HgMg$_{2}$Se$_{3}$ (Imm2, no. 44) was studied in G0W0@r2SCAN, where its p-type Fermi surface complexity factor N$_{v}$*K* from G0W0 equals 1.8, its G0W0 hole effective mass along the lightest direction equals 0.34 m₀, its m$_{h}$* (G0W0, heaviest direction) equals 6.04 m₀, its assured G₀W₀ valence-band complexity factor equals 1.6 and its assured m*$_{DOS}$,h (G₀W₀) equals 1.08 m₀.